First-principles data

When BaF6Ge2 (C2/c) (at 300 K) is calculated with r2SCAN meta-GGA, the lattice thermal conductivity is 0.74 W m-1 K-1, the κL (isotopically pure) is 0.74 W m-1 K-1, the phonon thermal conductivity for a grain size of 100 nm is 0.68 W m-1 K-1, the lattice heat diffusivity is 0.36 mm²/s, the constant-volume volumetric heat capacity ρc_v is 2.06 MJ/(m³ K) and the anharmonic phonon line width in % of frequency (heat-capacity-weighted average) is 7.2. When KPrTe2 (R-3m) (at 300 K) is calculated with r2SCAN+rVV10, the lattice thermal conductivity is 2.9 W m-1 K-1, the κL (isotopically pure) is 2.9 W m-1 K-1, the phonon thermal conductivity for a grain size of 100 nm is 2.3 W m-1 K-1, the lattice heat diffusivity is 2.7 mm²/s, the constant-volume volumetric heat capacity ρc_v is 1.08 MJ/(m³ K) and the anharmonic phonon line width in % of frequency (heat-capacity-weighted average) is 1.4. When O2S2SnSr2 (C2/m) (at 300 K) is calculated with r2SCAN meta-GGA, the lattice thermal conductivity is 3.7 W m-1 K-1, the κL (isotopically pure) is 3.7 W m-1 K-1, the phonon thermal conductivity for a grain size of 100 nm is 2.5 W m-1 K-1, the lattice heat diffusivity is 2.0 mm²/s, the constant-volume volumetric heat capacity ρc_v is 1.82 MJ/(m³ K) and the anharmonic phonon line width in % of frequency (heat-capacity-weighted average) is 3.1. When Cu2NiO4Sn (P2/m) (at 600 K) is calculated with r2SCAN+U, the lattice thermal conductivity is 9.2 W m-1 K-1, the κL (isotopically pure) is 9.3 W m-1 K-1, the phonon thermal conductivity for a grain size of 100 nm is 5.2 W m-1 K-1, the lattice heat diffusivity is 2.9 mm²/s, the constant-volume volumetric heat capacity ρc_v is 3.18 MJ/(m³ K) and the anharmonic phonon line width in % of frequency (heat-capacity-weighted average) is 3.0. When Ba3LaS6Sc (R-3c) (at 600 K) is calculated with r2SCAN+rVV10, the lattice thermal conductivity is 1.1 W m-1 K-1, the κL (isotopically pure) is 1.1 W m-1 K-1, the phonon thermal conductivity for a grain size of 100 nm is 0.92 W m-1 K-1, the lattice heat diffusivity is 0.75 mm²/s, the constant-volume volumetric heat capacity ρc_v is 1.50 MJ/(m³ K) and the anharmonic phonon line width in % of frequency (heat-capacity-weighted average) is 4.8. We ran r2SCAN+rVV10 on SbF5 (antimony pentafluoride) (C2/c) (at 300 K) and found that its lattice thermal conductivity is 1.6 W m-1 K-1, its κL (isotopically pure) is 1.6 W m-1 K-1, its phonon thermal conductivity for a grain size of 100 nm is 1.5 W m-1 K-1, its lattice heat diffusivity is 0.64 mm²/s, its constant-volume volumetric heat capacity ρc_v is 2.48 MJ/(m³ K) and its anharmonic phonon line width in % of frequency (heat-capacity-weighted average) is 5.6. We ran r2SCAN meta-GGA on AcAsO2Ti (Cmcm) (at 600 K) (remark: metallic, and in good metals electrons carry most of the heat; the lattice part leaves out scattering by electrons, so may be too high) and found that its lattice thermal conductivity is 1.8 W m-1 K-1, its κL (isotopically pure) is 1.8 W m-1 K-1, its phonon thermal conductivity for a grain size of 100 nm is 1.5 W m-1 K-1, its lattice heat diffusivity is 0.75 mm²/s, its constant-volume volumetric heat capacity ρc_v is 2.35 MJ/(m³ K) and its anharmonic phonon line width in % of frequency (heat-capacity-weighted average) is 7.4. We ran r2SCAN meta-GGA on Er4FNa5O16Si4 (I-4) (at 300 K) and found that its a-axis lattice thermal conductivity is 1.7 W m-1 K-1, its lattice contribution to the b-axis thermal conductivity is 1.7 W m-1 K-1 and its κ_lat (c axis) is 2.4 W m-1 K-1. We ran r2SCAN+rVV10 on HgMgSe2 (P2_1/m) (at 300 K) and found that its a-axis lattice thermal conductivity is 1.8 W m-1 K-1, its lattice contribution to the b-axis thermal conductivity is 1.3 W m-1 K-1 and its κ_lat (c axis) is 1.7 W m-1 K-1. We ran r2SCAN meta-GGA on MgO4Zn3 (Pmn2_1) (at 600 K) and found that its lattice thermal conductivity is 12 W m-1 K-1, its κL (isotopically pure) is 12 W m-1 K-1, its phonon thermal conductivity for a grain size of 100 nm is 7.1 W m-1 K-1, its lattice heat diffusivity is 3.6 mm²/s, its constant-volume volumetric heat capacity ρc_v is 3.28 MJ/(m³ K) and its anharmonic phonon line width in % of frequency (heat-capacity-weighted average) is 2.5. We ran r2SCAN meta-GGA on double perovskite InNbO6Sr2 (P2_1/c) (at 600 K) and found that its lattice thermal conductivity is 2.1 W m-1 K-1, its κL (isotopically pure) is 2.1 W m-1 K-1, its phonon thermal conductivity for a grain size of 100 nm is 1.9 W m-1 K-1, its lattice heat diffusivity is 0.72 mm²/s, its constant-volume volumetric heat capacity ρc_v is 2.91 MJ/(m³ K) and its anharmonic phonon line width in % of frequency (heat-capacity-weighted average) is 7.1. We ran r2SCAN meta-GGA on chalcopyrite BeN2Sn (at 300 K) and found that its a-axis lattice thermal conductivity is 27 W m-1 K-1, its lattice contribution to the b-axis thermal conductivity is 27 W m-1 K-1 and its κ_lat (c axis) is 25 W m-1 K-1.